Calculated properties

Au₃TaSSe₃ (R3m) by DFT (PBEsol) => elastic stiffness c13 27.25 GPa, elastic stiffness c33 58.64 GPa, elastic stiffness c44 22.73 GPa, Poisson's ratio νH in the Hill approximation 0.283, polycrystalline longitudinal sound velocity 2.757 km s⁻¹, transverse sound velocity vt of the polycrystalline aggregate 1.516 km s⁻¹